{"formula": "trigonal La₂NAs", "sg": "P3m1", "xc": "PET-OMat-S (machine-learned potential)", "cell volume V (4 atoms) [Å³]": 117.8}
{"formula": "hexagonal PtZn₃", "sg": "P6₃/mmc", "xc": "HSE06", "cell volume V (8 atoms) [Å³]": 114.7, "volume per atom [Å³]": 14.34}
{"formula": "Nb8AlGaGe2", "sg": "P422", "xc": "r2SCAN", "cell volume V [Å³]": 205.0, "number of formula units Z": 1}
{"formula": "rhombohedral Pt₃Cu₂", "sg": "R-3m", "xc": "PBEsol", "cell volume V (hexagonal axes, Z = 3) [Å³]": 206.0}
{"formula": "tetragonal Y₂Pd₃ZnSi₄", "sg": "P-4m2", "xc": "PBEsol", "cell volume V (10 atoms) [Å³]": 167.3, "volume per atom [Å³]": 16.73}
{"formula": "V2GeC", "sg": "P63/mmc", "xc": "HSE06", "cell volume V (Z = 2) [Å³]": 91.68}
{"formula": "orthorhombic ordered Sr₂Sb₀.₅As₀.₅", "sg": "Cmcm", "xc": "HSE06", "cell volume V (24 atoms) [Å³]": 852.7}
{"formula": "cubic In₃GaAs₄", "sg": "P-43m", "xc": "PBE", "cell volume V [Å³]": 224.6, "number of formula units Z": 1}
{"formula": "β-quartz SiO₂", "xc": "PBE", "cell volume V [Å³]": 126.2, "number of atoms in the cell": 9}
{"formula": "Ni5Ga4Al", "sg": "P4/mmm", "xc": "r2SCAN", "cell volume V [Å³]": 118.8, "number of formula units Z": 1}
{"formula": "orthorhombic Li₂Mn₂Si₂O₇", "sg": "Ama2", "xc": "r2SCAN+U", "cell volume V [Å³]": 565.2, "number of formula units Z": 4}
{"formula": "tetragonal Nb₉Ni₄Ge", "sg": "I4/mcm", "xc": "PBE", "cell volume V [Å³]": 888.7, "number of atoms in the cell": 56, "volume per atom [Å³]": 15.87}
{"formula": "monoclinic SrNp₄O₁₂", "sg": "C2/m", "xc": "r2SCAN", "cell volume V (34 atoms) [Å³]": 586.5}
{"formula": "wurtzite InP", "sg": "P6₃mc", "xc": "PBEsol", "cell volume V (4 atoms) [Å³]": 101.0, "volume per atom [Å³]": 25.26}
{"formula": "rhombohedral RuNiSi₄", "sg": "R-3m", "xc": "MACE-MPA-0 (machine-learned potential)", "cell volume V (hexagonal axes, Z = 3) [Å³]": 258.7}
{"formula": "trigonal MgCd₂P₂", "sg": "P-3m1", "xc": "SevenNet-0 (machine-learned potential)", "cell volume V [Å³]": 105.4, "number of formula units Z": 1}
{"formula": "MgHg3O4", "sg": "P3m1", "xc": "PBE", "cell volume V [Å³]": 133.4, "number of formula units Z": 1}
{"formula": "hexagonal Sc₃SnN₂", "sg": "P6₃/mmc", "xc": "PBEsol", "cell volume V (Z = 2) [Å³]": 175.9, "volume per atom [Å³]": 14.65}
{"formula": "monoclinic C₂₀H₂₈F₂O₄", "sg": "P2₁/c", "xc": "rVV10", "remark": "doubtful", "cell volume V [Å³]": 897.2, "number of atoms in the cell": 108}
{"formula": "tetragonal CaLa₃Ag₄", "sg": "P4/mmm", "xc": "r2SCAN", "cell volume V [Å³]": 216.6, "number of formula units Z": 1, "volume per atom [Å³]": 27.08}
{"formula": "rhombohedral LiBrF₆", "sg": "R-3m", "xc": "r2SCAN", "cell volume V (hexagonal axes) [Å³]": 356.8, "number of atoms in the cell": 24}
{"formula": "YPaIr2Ge4", "sg": "Immm", "xc": "PBEsol", "cell volume V (Z = 4) [Å³]": 600.0}
{"formula": "orthorhombic Pd₂Au₁₂AlIn", "sg": "Cmmm", "xc": "HSE06", "cell volume V (32 atoms) [Å³]": 549.7}
{"formula": "tetragonal BaPdAgGe₂", "sg": "I-4m2", "xc": "r2SCAN", "cell volume V (10 atoms) [Å³]": 220.1}
{"formula": "ZrSe2", "sg": "P-3m1", "xc": "PBE+D3(BJ)", "cell volume V (3 atoms) [Å³]": 72.90}
{"formula": "SbICl8", "sg": "Cm", "xc": "optB86b-vdW", "cell volume V (Z = 2) [Å³]": 624.6, "volume per atom [Å³]": 31.23}
{"formula": "Ta2NbCN2", "sg": "Imm2", "xc": "r2SCAN+SOC", "cell volume V (24 atoms) [Å³]": 279.8}
{"formula": "triclinic BiTi₃O₆", "sg": "P-1", "xc": "r2SCAN", "cell volume V [Å³]": 608.0, "number of atoms in the cell": 40}
{"formula": "NbPd2", "sg": "Fmmm", "xc": "PBEsol", "remark": "doubtful: it relaxed to a cell whose proportions differ from the given one's by over 8%", "cell volume V (12 atoms) [Å³]": 186.9}
{"formula": "orthorhombic C₃H₅N₃O₅Sr", "sg": "Ima2", "xc": "r2SCAN+rVV10", "cell volume V [Å³]": 613.4, "number of atoms in the cell": 68}
{"formula": "hexagonal close-packed Mg", "xc": "PBE", "cell volume V (2 atoms) [Å³]": 45.57}
{"formula": "cubic HfTiFe₄", "sg": "F-43m", "xc": "r2SCAN", "cell volume V [Å³]": 333.4, "number of formula units Z": 4}